monoclinic Ni-Pd-Sn compound NiPdSn₂ (P2₁/m, #11) by r2SCAN → magnetic moment 0.00 μB per formula unit
triclinic Cd₂NiC₁₀N₄O₈H₁₄Cl₄ (P1̄, #2) by PBEsol+SOC (remark: another spin order may be lower) → total magnetic moment 2.00 μB/formula unit
tetragonal Gd-Ag-Zn compound Gd₂AgZn (P4/mmm, #123) by PBEsol+U (remark: another spin order may be lower) → net moment per formula unit 14.92 μB
CoAu2Te5 (P2/m) by r²SCAN+rVV10 → magnetic moment per formula unit 0.00 μB